Cu3Fe2W2O12 (#201) by r²SCAN+U => unit cell volume 407.0 Å³, number of formula units Z 2
ordered Cs0.5Rb0.5ZnSb (#164) by PBEsol+D3(BJ) => unit cell volume 192.2 Å³, number of atoms in the cell 6, volume per atom 32.03 Å³
Ga2TiF6 (P-3m1) by r²SCAN+U+rVV10 => conventional cell volume (9 atoms) 149.8 Å³, volume per atom 16.64 Å³
Rb2PtP2 (#63) by DFT (PBE) => volume of the conventional unit cell (20 atoms) 600.0 Å³, volume per atom 30.00 Å³
Ir2CoNiRh2Al8 (#44) by DFT (PBEsol) => unit cell volume (28 atoms) 395.3 Å³
Hf6PdAu (#200) by DFT (r2SCAN) => unit cell volume (Z = 1) 159.6 Å³, volume per atom 19.95 Å³
Rb2Eu(CO3)2 (#166) by DFT (r2SCAN) => unit cell volume (hexagonal axes, Z = 3) 520.4 Å³
RbIF2 (R-3m) by DFT (PBEsol) => cell volume (hexagonal axes) 292.6 Å³, number of atoms in the cell 12, volume per atom 24.38 Å³
NbWC2 (#25) by DFT (PBEsol) => volume of the conventional unit cell (4 atoms) 43.19 Å³
Mg2ZnO3 (#40) by DFT (LDA) => volume of the unit cell 339.2 Å³, number of atoms in the cell 24
Na2AlGaS3Te (#1) by DFT (PBEsol) => unit cell volume 197.2 Å³, number of formula units Z 1
Ca2Ir4ZnGa3 (#115) by PET-OMAD-S (machine-learned potential) => volume of the unit cell 177.5 Å³, number of formula units Z 1
Ti5Al11 (#99) by DFT (PBEsol) => conventional cell volume (Z = 1) 248.6 Å³, volume per atom 15.54 Å³
PtTiO4 (#62) by DFT (r2SCAN) => volume of the conventional unit cell (24 atoms) 297.4 Å³
YVO4 (yttrium orthovanadate) (#125) by DFT (PBEsol) => volume of the conventional unit cell (12 atoms) 138.0 Å³
NaZn2AlSe4 (#39) by N12 => volume of the unit cell 776.9 Å³, number of formula units Z 4